Simulation summary

With r2SCAN+rVV10, we obtain for BaSnAs (P4/nmm, tetragonal) a mean Bader basin volume (Ba) of 28.1 Å³, a mean Bader basin volume (Sn) of 34.5 Å³ and a mean Bader basin volume (As) of 38.6 Å³.
With r2SCAN shifted to the HSE06 gap, we obtain for ScAlCO (R-3m, rhombohedral) a refractive index at long wavelengths of 2.62, an electronic permittivity of 6.85, a refractive index at 589 nm of 2.87, a birefringence at long wavelengths of 0.105, a birefringence at 589 nm of 0.163 and an onset of direct absorption at 1 per μm of 2.93 eV.
With DFT (r2SCAN), we obtain for CdAt3 (C2, monoclinic) a lowest optical phonon at the zone centre (negative if imaginary) of 22.30 cm⁻¹, a mean electronic relative permittivity of 5.358 and a long-wavelength refractive index (mean over directions) of 2.315.
Calculations on O replacing F (O_F) in barium magnesium fluoride (Cmc2_1, orthorhombic) (site 4a at 0 0.48 0.35, in the growth that favours it most) with r2SCAN with HSE06 band edges yield a formation energy with Fermi level at valence band top (charge +2) of -0.96 eV, a formation energy with Fermi level at valence band top (charge 0) of 1.73 eV and a formation energy with Fermi level at valence band top (charge -1) of 6.05 eV.